- AlInCu2SeS3 (P1): the Bethe-Salpeter equation for an X-ray absorption spectrum (on r²SCAN's bands) (remark: at one of S's 3 sites) σ_abs at the first S K-edge XAS peak (BSE) 0.15 Mb